Calculated properties

Within DFT-PBE, Li2O [Fm-3m] is found to have a unit cell volume (Z = 4) of 101.1 Å³.
tetragonal Ba₂MgOSr [P4/mmm] was studied in DFT (LDA), where its unit cell volume equals 152.6 Å³ and its number of atoms in the cell equals 5.
Within DFT-PBEsol, monoclinic O₈Ti₂VW [Pm] is found to have a unit cell volume of 125.2 Å³ and a number of formula units Z of 1.
Within TPSS, cubic Au₂Bi [Fd-3m] is found to have a unit cell volume of 513.9 Å³ and a number of atoms in the cell of 24.